DFT results

HSE06 predicts that ordered LaI2.5Cl0.5 (Pm, no. 6) has a calculated bandgap energy of 3.28 eV.

HSE06 gives Tl2Sc2UTe6 (C2/m) a calculated bandgap energy of 1.22 eV.

HSE06 predicts that ordered Cd0.8Zn0.2S (I-4m2, no. 119) has a calculated bandgap energy of 2.28 eV.

HSE06 gives C26H26Cu2N8O8 (P-1, no. 2) a calculated bandgap energy of 3.91 eV.

r2SCAN gives MoAgSr2O6 (P21/c, no. 14) a calculated bandgap energy of 0.22 eV.

GW (G₀W₀@r²SCAN) predicts that calcium magnesium orthosilicate olivine has a calculated bandgap energy of 8.02 eV.

HSEsol predicts that InCuCa2 (P4/mmm, no. 123) (fixed Ca2AgIn cell) has a calculated bandgap energy of 0.00 eV.

r2SCAN predicts that Y2TiRh4Ge3 (P-4m2) has a calculated bandgap energy of 0.00 eV.

HSE06 gives CsHf2As3O12 (R-3c, no. 167) a calculated bandgap energy of 6.48 eV.

HSE06 gives GaTlK2O4 (I-4, no. 82) a calculated bandgap energy of 2.80 eV.

HSEsol gives Cu7W6 (R-3m, no. 166) a calculated bandgap energy of 0.00 eV.

HSE06 predicts that ordered Mg0.5Zn0.5Pd (P4/mmm, no. 123) has a calculated bandgap energy of 0.00 eV.